Simulation summary

formula; space group; system; method; remark; result
MnFePd₄; Cmmm, No. 65; -; DFT (r2SCAN); -; "E above hull 39 meV per atom; E_coh 4.32 eV per atom; electronic density of states at the Fermi level N(EF) 0.48 per eV per atom; bare electronic specific heat coefficient γ 6.72 mJ/(mol K²); crystallographic density Dx 10.24 g/cc"
V₁₂Pt₃Si; Pmmm, No. 47; -; DFT (r2SCAN); -; "E above hull 0.0 meV per atom; E_coh 5.36 eV per atom; electronic density of states at the Fermi level N(EF) 1.14 per eV per atom; bare electronic specific heat coefficient γ 43.0 mJ/(mol K²); crystallographic density Dx 9.43 g/cc; formation energy with SOC -0.509 eV per atom"
MoPd5Cu4; P4/mmm; -; DFT (r2SCAN); -; "E above hull 17 meV per atom; E_coh 4.26 eV per atom; electronic density of states at the Fermi level N(EF) 0.53 per eV per atom; bare electronic specific heat coefficient γ 12.5 mJ/(mol K²); crystallographic density Dx 10.78 g/cc"
Ca₂ZnCuO₄; Cmmm, No. 65; -; PBEsol+DMFT; -; linear specific heat coefficient γ 1.760 mJ/(mol K²)
a-SiO₂–K₂O–TiO₂ (86.6 mol% SiO₂, 7 mol% K₂O, 6.4 mol% TiO₂); -; -; r2SCAN+rVV10; "a learned potential made the glass; the cells have voids"; "vibrational entropy at 300 K 1.91 k_B per atom; zero-point energy per atom 98.1 meV per atom"
Cs₂Na₂IrO₄; C2/m, No. 12; -; DFT (r2SCAN); -; "CV at 50 K 66.6 J/(mol K); CV at 100 K 121.5 J/(mol K); CV at 200 K 171.9 J/(mol K); CV at 298 K 194.4 J/(mol K); CV at 600 K 215.1 J/(mol K); CV at 1000 K 221.4 J/(mol K)"
Zr₂O; P3̄m1, No. 164; -; DFT (r2SCAN); -; standard entropy at 298.15 K 78.87 J/(mol K)
Mn5O8; C2/m; -; harmonic phonons (r2SCAN+U, with PBEsol+U's Born charges); -; "vibrational contribution to the entropy at T = 298 K from r2SCAN with a Hubbard U correction 204 J/(mol K); CV at 298 K (harmonic, r²SCAN+U) 235 J/(mol K); lowest phonon frequency at cell-doubling wave vectors (r2SCAN+U, negative if imaginary) 61 cm-1; upper limit over lower limit of the lowest-frequency gap in the r2SCAN+U phonon spectrum (set to 1 without a gap) 1; highest zone-centre mode frequency from r²SCAN+U, neglecting LO–TO splitting 694 cm-1; lowest phonon frequency ω_min in r2SCAN+U (negative if imaginary, otherwise set to 0) 0 cm-1"
SrZn₃In₉; C2/m, No. 12; -; DFT (r2SCAN); -; "E above hull 86 meV per atom; E_coh 2.23 eV per atom; electronic density of states at the Fermi level N(EF) 0.38 per eV per atom; bare electronic specific heat coefficient γ 11.6 mJ/(mol K²); crystallographic density Dx 6.87 g/cc"
Nb11RuSi24; C222; element: Ru; r2SCAN, harmonic, at constant volume; -; molar heat capacity at constant volume at 298 K (harmonic, r²SCAN) 774 J/(mol K)
YCo₂Ga₃; Cmcm, No. 63; -; r2SCAN+DMFT at 600 K with a fixed double counting; -; "share of the density of states projected onto magnetic ions at the poorer gap edge in dynamical mean-field theory (0 if there is no gap or a wide band sets it) 0.00 %; electronic heat capacity coefficient by DMFT 10.44 mJ/(mol K²)"
TaRuS4; Pmn21; -; r2SCAN+rVV10; -; "E above hull 85 meV per atom; E_coh 5.45 eV per atom; electronic density of states at the Fermi level N(EF) 0.18 per eV per atom; bare electronic specific heat coefficient γ 2.52 mJ/(mol K²); crystallographic density Dx 6.00 g/cc; formation energy with SOC -0.887 eV per atom"
SrTi(PO₄)₂; C2/c, No. 15; -; DFT (r2SCAN); -; "S_vib at 50 K 13 J/(mol K); S_vib at 100 K 50 J/(mol K); S_vib at 200 K 132 J/(mol K); S_vib at 298 K 202 J/(mol K); S_vib at 600 K 364 J/(mol K); S_vib at 1000 K 503 J/(mol K)"
doubly substituted CuSn (Cu → Co at 1 of 10 Cu sites, Sn → Zn at 2 of 10 Sn sites); -; -; DFT (r2SCAN); it fails the test of stability; "volumetric change from elements to compound -2.89 %; formation enthalpy ΔHf 0.00691 eV/atom; formation energy relative to competing phases 0.067 eV/atom"
Zr₃AgC; Cmcm, No. 63; -; DFT (r2SCAN); -; "E above hull 16 meV per atom; E_coh 5.99 eV per atom; electronic density of states at the Fermi level N(EF) 0.60 per eV per atom; bare electronic specific heat coefficient γ 7.05 mJ/(mol K²); crystallographic density Dx 7.12 g/cc"
La₃ZrAl₈; R3m, No. 160; -; DFT (r2SCAN); -; "E above hull 67 meV per atom; E_coh 4.34 eV per atom; electronic density of states at the Fermi level N(EF) 0.51 per eV per atom; bare electronic specific heat coefficient γ 14.4 mJ/(mol K²); crystallographic density Dx 4.72 g/cc"
ZrTiAg; P4/nmm, No. 129; -; DFT (r2SCAN); -; "E above hull 32 meV per atom; E_coh 4.46 eV per atom; electronic density of states at the Fermi level N(EF) 0.64 per eV per atom; bare electronic specific heat coefficient γ 4.56 mJ/(mol K²); crystallographic density Dx 7.13 g/cc"
Hf₃Ni₂Si₃; Cmcm, No. 63; -; PBEsol+DMFT at 600 K with a fixed double counting; -; "share of the density of states projected onto magnetic ions at the poorer gap edge in dynamical mean-field theory (0 if there is no gap or a wide band sets it) 0.00 %; electronic heat capacity coefficient by DMFT 8.16 mJ/(mol K²)"
LaTc₂Si₂B; P4/mmm, No. 123; -; DFT (r2SCAN); -; "E above hull 0.0 meV per atom; E_coh 6.01 eV per atom; electronic density of states at the Fermi level N(EF) 0.30 per eV per atom; bare electronic specific heat coefficient γ 4.26 mJ/(mol K²); crystallographic density Dx 6.89 g/cc"
Mn15O20Br6; Fm-3m; -; r2SCAN+U; -; "CV at 50 K 139 J/(mol K); CV at 100 K 357 J/(mol K); CV at 200 K 644 J/(mol K); CV at 298 K 795 J/(mol K); CV at 600 K 955 J/(mol K); CV at 1000 K 996 J/(mol K)"
TaRh₂Al (100) surface; I4/mmm, No. 139; thickness t = 4.0 Å; PBEsol+DMFT; -; linear specific heat coefficient γ 11.632 mJ/(mol K²)
tetragonal MoGe₂; -; +4.5% shear, axes [001] and [100]; PBEsol+DMFT; -; linear specific heat coefficient γ 1.395 mJ/(mol K²)
MgAg₃Zn₂; Cmmm, No. 65; -; DFT (r2SCAN); -; "E above hull 17 meV per atom; E_coh 2.30 eV per atom; electronic density of states at the Fermi level N(EF) 0.23 per eV per atom; bare electronic specific heat coefficient γ 3.18 mJ/(mol K²); crystallographic density Dx 8.16 g/cc"
SrMg2PtZn; I4mm; -; DFT (r2SCAN); -; "E above hull 34 meV per atom; E_coh 3.01 eV per atom; electronic density of states at the Fermi level N(EF) 0.44 per eV per atom; bare electronic specific heat coefficient γ 5.20 mJ/(mol K²); crystallographic density Dx 5.77 g/cc; formation energy with SOC -0.514 eV per atom"